Simulation summary

We ran PBEsol on Lu2TeH4 (R-3m) and found that its second-order elastic constant C13 is 31.23 GPa, its second-order elastic constant C33 is 195.1 GPa, its second-order elastic constant C44 is 53.41 GPa, its isotropic Poisson ratio (VRH) is 0.200, its longitudinal sound velocity vl (polycrystalline) is 4.307 km s⁻¹ and its S-wave velocity of the polycrystalline material is 2.639 km s⁻¹.
When Na4BaSb2 (R-3m) is calculated with PBEsol, the second-order elastic constant C13 is 11.94 GPa, the second-order elastic constant C33 is 37.39 GPa, the second-order elastic constant C44 is 12.86 GPa, the isotropic Poisson ratio (VRH) is 0.235, the longitudinal sound velocity vl (polycrystalline) is 3.507 km s⁻¹ and the S-wave velocity of the polycrystalline material is 2.064 km s⁻¹.
When PtPd2In (P4/mmm) is calculated with rev-vdW-DF2, the second-order elastic constant C13 is 153.6 GPa, the second-order elastic constant C33 is 212.0 GPa, the second-order elastic constant C44 is 81.80 GPa, the isotropic Poisson ratio (VRH) is 0.359, the longitudinal sound velocity vl (polycrystalline) is 4.287 km s⁻¹ and the S-wave velocity of the polycrystalline material is 2.009 km s⁻¹.
We ran PBEsol on PtNiGeSi (P4mm) and found that its second-order elastic constant C13 is 136.4 GPa, its second-order elastic constant C33 is 365.4 GPa, its second-order elastic constant C44 is 72.44 GPa and its isotropic Poisson ratio (VRH) is 0.344.
When Ti2RuNiBi2 (I-42d) is calculated with PBEsol, the second-order elastic constant C13 is 94.21 GPa, the second-order elastic constant C33 is 207.8 GPa, the second-order elastic constant C44 is 46.00 GPa, the isotropic Poisson ratio (VRH) is 0.332, the longitudinal sound velocity vl (polycrystalline) is 4.500 km s⁻¹ and the S-wave velocity of the polycrystalline material is 2.255 km s⁻¹.